DFT results

La8CoRuPt2 in P2/m
functional: DFT-r2SCAN
quadrupole coupling size (Ru): 92.0 MHz
highest NQR line (Ru): 26.4 MHz

GaAlTe3 in Cc, electrons
functional: r2SCAN with spin–orbit coupling
remark: The undoped crystal's own electrons and holes change the coefficient by 10 μV/K or more up to 10¹⁸ per cm³ at 900 K, and the second set's often at heavier doping and lower temperature too. Those values hang on the gap, and on giving electrons and holes the same relaxation time. r2SCAN usually makes a gap too narrow. HSE06 gives these bands a gap of 1.23 eV
Seebeck coefficient at 300 K (doping 1e+18 per cm³): -383 μV/K
Seebeck coefficient at 300 K (doping 1e+19 per cm³): -194 μV/K
Seebeck coefficient at 300 K (doping 1e+20 per cm³): -65 μV/K
Seebeck coefficient at 300 K (doping 1e+21 per cm³): -29 μV/K

ZrSi2 in Pnma
functional: DFT-r2SCAN
computed band gap: 0.00 eV
measured: ZrSi2 (phase not stated): band gap = 0 eV (metallic, no gap)

ordered W0.875Mo0.125Se2 in P-6m2, neutral Vac_Mo center, under molybdenum-rich conditions
functional: r2SCAN+rVV10
defect formation energy: 5.80 eV

BaTb2S4 in Pnma
functional: r2SCAN+rVV10
elastic constant (C11): 94.1 GPa
elastic constant (C12): 38.3 GPa
elastic constant (C13): 39.2 GPa
elastic constant (C22): 126 GPa
elastic constant (C23): 51.2 GPa
elastic constant (C33): 116 GPa

Ir2InB2 in I4/mmm
functional: DFT-r2SCAN
bulk modulus: 198 GPa

rhombohedral Sb2Te3, Fe_i center, under the most favorable growth conditions for the defect
functional: r2SCAN+rVV10 with HSE06 band edges
remark: further charges may be stable
formation energy with Fermi level in mid gap: 1.44 eV

SrZr(BO3)2 in R-3, electrons in the conduction band
functional: r2SCAN with spin–orbit coupling
Seebeck coefficient at 300 K (doping 1e+18 per cm³): -696 μV/K
Seebeck coefficient at 300 K (doping 1e+19 per cm³): -498 μV/K
Seebeck coefficient at 300 K (doping 1e+20 per cm³): -304 μV/K
Seebeck coefficient at 300 K (doping 1e+21 per cm³): -130 μV/K

LaInO3 in R-3c
functional: r2SCAN shifted to the HSE06 gap
refractive index at long wavelengths: 2.05
electronic permittivity: 4.19
refractive index at 589 nm: 2.09
birefringence at long wavelengths: 0.100
birefringence at 589 nm: 0.104
Abbe number: 34

ZrGaAl in Pmma
functional: DFT-HSE06
lowest optical phonon at the zone centre (negative if imaginary): 69.51 cm⁻¹

CsTl2MoBr6 in P21/c
functional: r2SCAN+U+rVV10
energy above hull: 41 meV/atom
density: 5.34 g/cm³
formation energy with spin-orbit coupling: -1.107 eV/atom

HfV6Rh in P4/nmm
functional: DFT-r2SCAN
largest atomic moment: 1.03 μB
magnetisation: 0.00 T
size of the spin polarisation at Fermi level: 0.00 %
lead of parallel spins over the best other order: -16 meV per magnetic atom